DFT results

Calculations on LiCNi3 (Pm-3m) with PBE yield a total spin moment per formula unit of 0.62 μB.
With r2SCAN+rVV10, we obtain for Hg3O2(SO4) (R3m) a net magnetisation of 0.00 μB per formula unit.
With r2SCAN, we obtain for Ti2GeO6 (I4/m) a total spin moment per formula unit of 0.00 μB.
With r2SCAN, we obtain for TaAu3 (I4/mmm) a net moment per formula unit of 0.00 μB.
With HSEsol, we obtain for Cu8Mg4Ge4PTe15 (Cm) a magnetic moment of 0.00 μB per formula unit.
Calculations on Ba6AgO2 (C2/c) with HSE06 yield a total magnetic moment per formula unit of 0.00 μB.
Calculations on Ba2Fe2OSe2Br2 (I4/mmm) with HSE06 (remark: another spin order may be lower) yield a total spin moment of 8.00 μB/formula unit.
Calculations on GeW7Si16O48 (C2) with r2SCAN+U (remark: the magnetic order is undecided) yield a magnetic moment per formula unit of 14.00 μB.
With LDA (VWN), we obtain for Pb2RuTaO6 (P4/mmm) a net moment per formula unit of 0.38 μB.
With r2SCAN, we obtain for In4GeBi2Te (I-42m) a net magnetisation of 0.00 μB per formula unit.
Calculations on SiPCl (P-3m1) with r2SCAN+rVV10 yield a magnetic moment of 0.00 μB per formula unit.
With r2SCAN, we obtain for S2I2 (C2) a net magnetic moment of 0.00 μB/formula unit.
With PBEsol+SOC, we obtain for TaTiCo10 (Pmmm) (remark: another spin order may be lower) a total magnetic moment of 10.62 μB per formula unit.
With PBE, we obtain for Rb3GdF6 (P2_1/c) a magnetic moment of 7.0 μB/formula unit.
Calculations on CoNi2 (Fm-3m) with PBEsol (remark: another spin order may be lower) yield a total magnetic moment per formula unit of 3.22 μB.
Calculations on CaGe2As2 (R-3m) with r2SCAN yield a magnetic moment of 0.00 μB per formula unit.
With LDA (VWN), we obtain for Cu2MnSiSe4 (I-42m) (remark: other calculations of this phase find no net moment) a magnetic moment of 5.00 μB/formula unit.
Calculations on LaGdPt2Bi2 (P-4m2) with PBE (remark: another spin order may be lower) yield a total magnetic moment of 7.00 μB/formula unit.
Calculations on Sc2FeRh (Fm-3m) with r2SCAN yield a magnetic moment per formula unit of 0.00 μB.
Calculations on SnTa2Se4 (R-3m) with r2SCAN+rVV10 yield a total spin moment per formula unit of 0.00 μB.
Calculations on CuNi2CrO6 (P1) with r2SCAN+U (remark: the magnetic order is undecided) yield a net magnetisation of 0.5 μB per formula unit.
Calculations on CeNbO4 (I4_1/a) with r2SCAN yield a magnetic moment of 1.00 μB/formula unit.
With optB88-vdW, we obtain for Nb5Cr4Fe (P4/mmm) a magnetic moment per formula unit of 0.48 μB.
Calculations on Sc3O4 (Fd-3m) with r2SCAN (remark: the magnetic order is undecided) yield a magnetic moment per formula unit of 0.45 μB.